Simulation summary

N3OTi3 (space group I-43m, cubic)
functional: DFT (r2SCAN)
absorption of a small sphere in water (400 to 700 nm): 6.9 μm²/μm³
absorption of a small sphere in water (700 to 1350 nm): 12 μm²/μm³

CuSbSe3Sn (space group P2_1/m, monoclinic)
functional: r²SCAN+rVV10
electron mass (at 20° from a): 0.15 m_e
electron mass (along b): 0.31 m_e
electron mass (at 20° from the normal to the ab plane): 0.58 m_e

MgO2Zn (space group Cmmm, orthorhombic), at 1.5 GPa
functional: PET-MAD-S 1.6 (machine-learned potential)
volume: 12.2 Å³/atom

Y8SbTe4Se3 (space group R-3m), P substituting for Te (site 1 of 2), 1 in 8
functional: DFT (r2SCAN)
density of states within about 0.4 eV of the Fermi level: 0.423 states/eV per atom

fergusonite ytterbium orthotantalate (space group C2/c, monoclinic)
functional: DFT (r2SCAN)
elastic constant (C46): -6.3 GPa

AgPdSc (space group Cmcm, orthorhombic)
functional: DFT (r2SCAN)
plasma frequency: 4.14 eV
rms Fermi velocity: 4.71 ×10⁵ m/s
resistivity times mean free path: 15.3 ×10⁻¹⁶ Ω m²
lowest plasma frequency: 2.53 eV
highest plasma frequency: 5.02 eV
resistivity times mean free path along best axis: 10.1 ×10⁻¹⁶ Ω m²

CaMnSiS4 (space group Ama2)
functional: DFT (r2SCAN)
net moment: 0.00 μB/atom

Ga9Ir2Sr (space group P6/mmm, hexagonal)
functional: DFT (r2SCAN)
bulk modulus: 90 GPa

IrNaO2 (space group R-3m, rhombohedral), (01-12) surface
functional: DFT (r2SCAN)
surface energy: 1.67 J/m2

Ge2HfO8Ti (space group Pm, monoclinic), N_O (site 7 of 8), 1 in 32
functional: DFT (r2SCAN)
substitution energy: 4.52 eV

BaLa2Se3 (space group P-3m1)
functional: DFT-PBEsol
lowest optical phonon at the zone centre (negative if imaginary): 75.79 cm⁻¹
resistivity from phonons at 300 K (in the basal plane): 28.41 μΩ cm
resistivity from phonons at 300 K (along c): 40.06 μΩ cm
electron-phonon coupling constant λ: 0.275
electrons' mean free path at 300 K: 8.420 nm

Li2MoNaO4 (space group P-42c, tetragonal)
functional: LAK
remark: doubtful: it includes the strain energy of another functional's geometry
energy of formation: -2.22 eV/atom

GeNiSi (space group P4/nmm, tetragonal), 1 + 1 superlattice
functional: DFT (LDA)
energy of formation: -0.34 eV/atom

AgCdNaSSe (space group P3m1, trigonal), -1.5% uniaxial strain along [1-100]
functional: M06
calculated smallest direct gap: 1.510 eV

FeNi2Te4 (space group C2/m, monoclinic), at 5 GPa
functional: PET-OMat-S (machine-learned potential)
lowest optical phonon at the zone centre (negative if imaginary): 58.02 cm⁻¹

CsGdSe3Zn (space group Cmcm, orthorhombic), at 600 K
functional: r²SCAN+rVV10
lattice thermal conductivity (a): 1.1 W/(m K)
lattice thermal conductivity (b): 0.36 W/(m K)
lattice thermal conductivity (c): 0.68 W/(m K)

Mn3Nb2V (space group R-3m, rhombohedral), (10-14) surface
functional: DFT (r2SCAN)
surface energy: 2.52 J/m2

alpha-Ga4GeO8, N_O, site 4i at 0.11 0 0.7
functional: hybrid DFT (HSE06)
emission width at 300 K (hole capture at charge -1): 0.66 eV

GaSc5Si2 (space group I4/mcm, tetragonal)
functional: DFT (r2SCAN)
net moment: 0.04 μB/atom

AgGeSiP3 (space group Cm), Ag vacancy, in the growth that favours it most
functional: r²SCAN with HSE06 band edges
formation energy with Fermi level in mid gap: 0.34 eV

Ba3C6Sr (space group Cm, monoclinic), (111) surface
functional: r²SCAN+rVV10
remark: may be polar
surface energy: 0.86 J/m2

LaS6Y3 (space group P2_1/m, monoclinic)
functional: HSE06 + SOC
undoped carriers of each sign (900 K): 5.8e+14 per cm³

HgCdSeS (space group R3m), La on Hg's site, in the growth that favours it most
functional: r²SCAN+rVV10 with HSE06 band edges
formation energy with Fermi level in mid gap: 1.28 eV

ILi2LuO6 (space group R-3, rhombohedral), at 8 GPa
functional: DFT-PBEsol
lowest optical phonon at the zone centre (negative if imaginary): 133.6 cm⁻¹
mean electronic relative permittivity: 3.869
long-wavelength refractive index (mean over directions): 1.967
birefringence (extraordinary less ordinary index): 0.033

Ni2Ge–AlP(001) interface
functional: DFT (r2SCAN)
interface energy: 1.04 J/m²

Bi2TeSeBr2 (space group P3m1)
functional: r²SCAN+rVV10
electrons per atom (filled shells, Bi 6s): 2.0
band centre from the valence band top (filled shells, Bi 6s): -10.18 eV
electrons per atom (filled shells, Bi 6p): 2.3
electrons per atom (filled shells, Te 5s): 1.9
band centre from the valence band top (filled shells, Te 5s): -10.18 eV
electrons per atom (filled shells, Te 5p): 4.2

As2K4Zn (space group R-3m, rhombohedral), self-trapped electron
functional: r²SCAN+rVV10
remark: no self-trapped carrier was found
trapping energy: 0.00 eV

HfTe10Ti4 (space group P-3m1, trigonal), Ti_Te⁰ (site 4 of 5), 45-atom cell, from the pure elements
functional: r²SCAN+D3(BJ)
defect formation energy: 3.52 eV

HfI4 (hafnium iodide) (space group C2/c, monoclinic)
functional: r²SCAN+rVV10
field gradient Vzz (Hf): -6.26 ×10²¹ V/m²
field gradient's asymmetry (Hf): 0.55
quadrupole coupling size (Hf): 510 MHz
highest NQR line (Hf): 106 MHz

Ge3PbSe2Te2 (space group Cm, monoclinic)
functional: DFT-PBEsol
calculated band gap: 0.38 eV

K3NaO6Th2 (space group C2/c, monoclinic), O_i, in the growth that favours it most
functional: r²SCAN with HSE06 band edges
remark: further charges may be stable
formation energy with Fermi level in mid gap: 1.28 eV

AgCaCuLa (space group F-43m, cubic)
functional: DFT (r2SCAN)
electrons per atom (filled shells, Ag 4d): 9.8
band centre from the Fermi level (filled shells, Ag 4d): -5.21 eV